Calculated properties

* Mg₂Pd₇Sb₂ (Imm2): r2SCAN Pd 4d orbital occupancy per atom 9.5, palladium 4d band centre (filled states only, Fermi level at zero) -3.06 eV, Sb 5s orbital occupancy per atom 1.6, antimony 5s band centre (filled states only, Fermi level at zero) -10.41 eV, Sb 5p orbital occupancy per atom 3.4, antimony 5p band centre (filled states only, Fermi level at zero) -4.44 eV
* GaB4P4Sb (Imm2): r2SCAN longest Sb–neighbour distance in the first coordination sphere 2.217 Å